Computed values

Compound; Symmetry; Method; ħω_p [eV]; Fermi-surface rms of the electron group velocity [×10⁶ m/s]; D(EF) including both spins [per eV per atom]; Electron-phonon coupling strength; Transport electron-phonon coupling constant; Median phonon energy weighted by α_tr²F(ω)/ω [meV]
Sc3Ni4Si4; Immm; r2SCAN meta-GGA; 2.8; 0.32; 0.41; 0.26; 0.25; 23